Q: What does r2SCAN give for YAl2 (P6/mmm)?
A: The lowest optical phonon at the zone centre (negative if imaginary) is 162.3 cm⁻¹.

Q: What does PBEsol give for Zr4C5 (I4/m)?
A: The lowest optical phonon at the zone centre (negative if imaginary) is 180.0 cm⁻¹.

Q: What does PBEsol give for Ag2ZnGeSeTe3 (Cm) (on the lattice of Ag2CdGeSeTe3)?
A: The lowest optical phonon at the zone centre (negative if imaginary) is 38.35 cm⁻¹.

Task: estimate the PBEsol result for LaAgGa2Al (I-4m2).
Answer: lowest optical phonon at the zone centre (negative if imaginary) 67.31 cm⁻¹

Q: What does PET-MAD-S 1.6 (machine-learned potential) give for MgZrNi2 (Fm-3m)?
A: The lowest optical phonon at the zone centre (negative if imaginary) is 99.19 cm⁻¹.

Q: What does SevenNet-l3i5 (machine-learned potential) give for HfAuZn2 (F-43m)?
A: The lowest optical phonon at the zone centre (negative if imaginary) is 77.64 cm⁻¹.

Q: What does r2SCAN give for Na2ThAs2 (P-3m1)?
A: The lowest optical phonon at the zone centre (negative if imaginary) is 103.9 cm⁻¹.

Q: What does r2SCAN give for D022 TaAl3 (I4/mmm) (+1.5% shear strain between [100] and [001])?
A: The lowest optical phonon at the zone centre (negative if imaginary) is 164.8 cm⁻¹.

Task: estimate the HISS result for Nb3Au (Pm-3n) (-1.5% biaxial strain in the (111) plane).
Answer: lowest optical phonon at the zone centre (negative if imaginary) 75.33 cm⁻¹

Task: estimate the AM05 result for Cu3N (Pm-3m) (+3% uniaxial strain along [111]).
Answer: lowest optical phonon at the zone centre (negative if imaginary) 79.26 cm⁻¹

Q: What does LDA give for ZnSnSe (P3m1) (on the lattice of HgSnSe)?
A: The lowest optical phonon at the zone centre (negative if imaginary) is -50.96 cm⁻¹.

Q: What does PBEsol give for Rh2O3(II)-type Ga2O3 (+1% biaxial strain in the (010) plane)?
A: The lowest optical phonon at the zone centre (negative if imaginary) is 132.6 cm⁻¹.

Task: estimate the Stillinger-Weber (force field) result for Cd8S6SeTe (R3m) (+1% uniaxial strain along [0001]).
Answer: lowest optical phonon at the zone centre (negative if imaginary) 29.12 cm⁻¹

Task: estimate the PBEsol result for Cs2H2S (I4/mmm) (remark: doubtful: two programs disagree under PBEsol).
Answer: lowest optical phonon at the zone centre (negative if imaginary) -106.3 cm⁻¹

Q: What does PET-OMat-S (machine-learned potential) give for Gd2Si2O7 (C2/m) (at 20 GPa)?
A: The lowest optical phonon at the zone centre (negative if imaginary) is 49.13 cm⁻¹.

Q: What does PBEsol give for LaO2 (Immm)?
A: The lowest optical phonon at the zone centre (negative if imaginary) is 114.8 cm⁻¹, the mean lattice thermal conductivity at 300 K is 8.880 W/(m K) and the mean lattice thermal conductivity at 300 K with a single isotope of each element is 8.887 W/(m K).

Q: What does PET-OMat-S (machine-learned potential) give for Pb4SiGe5 (Cm) (on the lattice of Sn4SiGe5)?
A: The lowest optical phonon at the zone centre (negative if imaginary) is 10.23 cm⁻¹.

Task: estimate the MACE-MPA-0 (machine-learned potential) result for LaNiSi (I41md).
Answer: lowest optical phonon at the zone centre (negative if imaginary) 60.61 cm⁻¹

Q: What does PBEsol give for Na2CdZn3AlGaS8 (P1)?
A: The lowest optical phonon at the zone centre (negative if imaginary) is 53.43 cm⁻¹, the mean electronic relative permittivity is 5.201 and the long-wavelength refractive index (mean over directions) is 2.280.

Q: What does HSE06 give for LiHg2BSe4 (I-4) (+3% biaxial strain in the (001) plane)?
A: The lowest optical phonon at the zone centre (negative if imaginary) is 31.86 cm⁻¹.

Task: estimate the PBEsol result for InGa6P5As2 (R3m) (-2.25% uniaxial strain along [11-20], other dimensions held).
Answer: lowest optical phonon at the zone centre (negative if imaginary) 32.10 cm⁻¹

Q: What does HSE06 give for SrCuH4 (I4/mcm)?
A: The lowest optical phonon at the zone centre (negative if imaginary) is -145.3 cm⁻¹.

Q: What does r2SCAN give for CaLaPt2As2 (P-3m1)?
A: The lowest optical phonon at the zone centre (negative if imaginary) is 38.02 cm⁻¹.

Q: What does r2SCAN give for Cs2Cd2SSe2 (C2/m)?
A: The lowest optical phonon at the zone centre (negative if imaginary) is 30.66 cm⁻¹, the mean electronic relative permittivity is 4.644 and the long-wavelength refractive index (mean over directions) is 2.155.

Q: What does r²SCAN+D3(BJ) give for alpha-HgS (+3% biaxial strain in the (0001) plane, other dimensions held)?
A: The lowest optical phonon at the zone centre (negative if imaginary) is 36.32 cm⁻¹.

Task: estimate the PBEsol result for ZnPdCuSn (I-4m2).
Answer: lowest optical phonon at the zone centre (negative if imaginary) 99.86 cm⁻¹, resistivity from phonons at 300 K (in the basal plane) 9.536 μΩ cm, resistivity from phonons at 300 K (along c) 19.84 μΩ cm, electron-phonon coupling constant λ 0.304 and electrons' mean free path at 300 K 12.75 nm

Q: What does PBEsol give for PtLiAgSb (F-43m)?
A: The lowest optical phonon at the zone centre (negative if imaginary) is 105.5 cm⁻¹.

Q: What does r²SCAN+D3(BJ) give for RbNa2SbO4 (I-42m)?
A: The lowest optical phonon at the zone centre (negative if imaginary) is 110.5 cm⁻¹, the mean electronic relative permittivity is 2.728, the long-wavelength refractive index (mean over directions) is 1.652 and the birefringence (extraordinary less ordinary index) is 0.017.

Q: What does LDA give for NaGeP (R3m)?
A: The lowest optical phonon at the zone centre (negative if imaginary) is 110.1 cm⁻¹.

Task: estimate the PET-MAD-S 1.6 (machine-learned potential) result for Rb2InSbTe4 (P2/m).
Answer: lowest optical phonon at the zone centre (negative if imaginary) 35.87 cm⁻¹

Task: estimate the PBEsol result for Au2GeSe3 (Cc).
Answer: lowest optical phonon at the zone centre (negative if imaginary) 23.34 cm⁻¹

Q: What does PBEsol give for La4CoBi2 (P21/m)?
A: The lowest optical phonon at the zone centre (negative if imaginary) is 26.45 cm⁻¹.